| crystal | space group | system | functional | remark | magnetic moment per atom [μB/atom] |
|---|---|---|---|---|---|
| Ca2TiNbO6 | R3 | - | r2SCAN meta-GGA | the magnetic order is undecided | 0.1 |
| Cu3Ga2Cr12Se24 | I-4m2 | - | r2SCAN meta-GGA | - | 0.8 |
| AgCrTe2 | R-3m | - | r2SCAN+rVV10 | - | 0.8 |
| RuAg4 | R-3m | on the lattice of RuPt4 | r2SCAN+rVV10 | doubtful | 0.3 |
| CdZn2Te3 | Cc | - | r2SCAN meta-GGA | - | 0.0 |
| Cd2TeS | P3m1 | - | HSE06+D3 | - | 0.0 |
| LaCrSe3 | Pnma | - | r2SCAN meta-GGA | - | 0.0 |
| GdFeB4 | Pbam | - | r2SCAN meta-GGA | - | 0.9 |
| Zr3VPd12 | P4/mmm | - | r2SCAN meta-GGA | - | 0.1 |
| Cs2TlCrI6 | Fm-3m | - | r2SCAN+U+rVV10 | - | 0.0 |
| CuZrF6 | I4/m | - | HSE06 hybrid DFT | - | 0.1 |
| spinel Yb2CdSe4 | - | - | r2SCAN+rVV10 | - | 0.0 |
| brezinaite (Cr3S4) | C2/m | - | r2SCAN meta-GGA | - | 0.0 |
| ZnCoB2O5 | P-1 | - | r2SCAN+U | - | 0.0 |
| NiTe | P4/nmm | - | r2SCAN+rVV10 | - | 0.0 |
| MgCr2O4 | Fd-3m | - | GGA-PBEsol | in its own antiferromagnetic order | 0.0 |
| HfTiCl6 | Fm-3m | - | PBEsol+SOC | - | 0.2 |
| NiO | P63/mmc | - | r2SCAN meta-GGA | - | 0.0 |
| TiFePtGa | F-43m | - | r2SCAN meta-GGA | - | 0.0 |
| LaRuB | Pnma | - | r2SCAN meta-GGA | - | 0.0 |
| Pr3AsO6 | Cmc21 | - | r2SCAN meta-GGA | 4f moments left out | 0.0 |
| Co2Ir3Pt2 | Cmmm | - | r2SCAN meta-GGA | - | 0.0 |
| CuPd2O4 | Fd-3m | - | r2SCAN+U | - | 0.0 |
| Tm13In2 | C2/m | - | r2SCAN meta-GGA | 4f moments left out; the magnetic order is undecided | 0.0 |
| TaOs3 | P63/mmc | - | r2SCAN meta-GGA | - | 0.0 |
| SnV7(BO3)8 | R-3 | - | r2SCAN+U | - | 0.4 |
| Li2PaWO6 | P-1 | - | r2SCAN meta-GGA | - | 0.1 |
| BaCu(CO3)2 | P-1 | - | r2SCAN+U | - | 0.0 |
| Ga3VO7 | R3m | - | r2SCAN meta-GGA | - | 0.0 |
| FeSi3 | C2/c | - | r2SCAN meta-GGA | the magnetic order is undecided | 0.0 |
| BaAg2MnTe4 | I222 | - | r2SCAN meta-GGA | - | 0.5 |
| Sr2CuTeO6 | I4/m | - | r2SCAN+U | - | 0.0 |